Ba4Sn3O10 in Cmce, orthorhombic by HSE06 -> calculated lowest direct bandgap 4.69 eV, calculated energy gap including spin-orbit interaction 4.66 eV
CsLi2(SH)3 in P21/m, monoclinic by HSE06 -> calculated lowest direct bandgap 4.84 eV, calculated energy gap including spin-orbit interaction 4.79 eV